Simulation summary

Task: estimate the DFT-r2SCAN result for a (11-21)-oriented ZrNiAl-type YbPdSn surface (outermost layer 0.5 Pd (out of PdSn), subsurface 2 Pd).
Answer: work function 3.60 eV

Q: What does DFT-r2SCAN give for a (213)-oriented tetragonal RhPt3 surface (I4/mmm, #139)?
A: The work function is 5.24 eV.

Q: What does DFT-r2SCAN give for a (100)-oriented tetragonal La2MgCu2 surface (P4/mbm, #127) (outermost layer Mg, subsurface Cu)?
A: The work function is 3.38 eV.

Q: What does DFT-r2SCAN give for a (110)-oriented cubic ZrWTc2 surface (Fm-3m, #225)?
A: The work function is 4.45 eV.